Formula  Space group  Theory  Result
Cu2AuSn2  P3m1  r2SCAN  unit cell volume (Z = 1) 92.84 Å³; volume per atom 18.57 Å³
RbScO2  P63/mmc  SevenNet-l3i5 (machine-learned potential)  unit cell volume 120.6 Å³; number of formula units Z 2
La1 O4 Pd1  P-1, No. 2  PBEsol  unit cell volume 82.38 Å³; number of formula units Z 1
Na3PS4  P-421c  PET-OMat-S (machine-learned potential)  unit cell volume (Z = 2) 351.1 Å³; volume per atom 21.94 Å³
Ge1 Mg1 Pt1  F-43m, No. 216  r2SCAN  unit cell volume (Z = 4) 220.3 Å³; volume per atom 18.36 Å³
C15 HfFe2  -  PBE  unit cell volume 341.5 Å³; number of formula units Z 8
Mo2 W5  R-3m, No. 166  PET-MAD-S 1.6 (machine-learned potential)  unit cell volume (hexagonal axes) 333.6 Å³; number of atoms in the cell 21
Hf2 N2 Nb1  R-3m, No. 166  optB86b-vdW  unit cell volume (hexagonal axes, Z = 3) 200.9 Å³
ordered PtCd0.5Zn0.5  Pmmm, No. 47  MS0  unit cell volume 61.23 Å³; number of atoms in the cell 4; volume per atom 15.31 Å³
Fe3 Pt1 Zr8  C222, No. 21  MACE-MPA-0 (machine-learned potential)  unit cell volume 462.2 Å³; number of atoms in the cell 24
Se6 Ti1 Zr2  P-31m, No. 162  rev-vdW-DF2  unit cell volume 215.2 Å³; number of atoms in the cell 9
Al1 Ir2 Mn1  Pm-3m, No. 221  r2SCAN  unit cell volume (Z = 4) 219.7 Å³
Mo1 S8 Ta2 W1  Pmm2, No. 25  rVV10  unit cell volume (12 atoms) 231.9 Å³; volume per atom 19.33 Å³
RbHg2InCl8  P-1  r2SCAN+rVV10  unit cell volume (Z = 1) 339.1 Å³; volume per atom 28.26 Å³
Au1 Ga1 Hf1  P-6m2, No. 187  r2SCAN  unit cell volume (6 atoms) 108.7 Å³; volume per atom 18.12 Å³
Ga2 Se1 Te1  P-6m2, No. 187  PBE+D3(BJ)  unit cell volume 216.6 Å³; number of formula units Z 2
Ti2Nb2MoC5  R-3m  MACE-MPA-0 (machine-learned potential)  unit cell volume (hexagonal axes, 30 atoms) 321.9 Å³
KNCO  R3m  LDA  unit cell volume (hexagonal axes, Z = 3) 215.7 Å³; volume per atom 17.97 Å³
Cu3 W1  I4/mmm, No. 139  BEEF-vdW  unit cell volume 105.3 Å³; number of formula units Z 2; volume per atom 13.17 Å³
Br1 Cl1 Ge1  C2/m, No. 12  LDA  unit cell volume 307.6 Å³; number of atoms in the cell 12; volume per atom 25.63 Å³
Ru2 Ta1 W3  Cmm2, No. 35  PBEsol  unit cell volume 183.5 Å³; number of formula units Z 2
rutile-type iron(II) fluoride  -  AM05  unit cell volume 69.66 Å³; number of formula units Z 2
K1 Na1 O1  P4/nmm, No. 129  r2SCAN  unit cell volume 97.14 Å³; number of atoms in the cell 6
Na3Co2O4  Cmcm  PBE+U  unit cell volume 480.2 Å³; number of atoms in the cell 36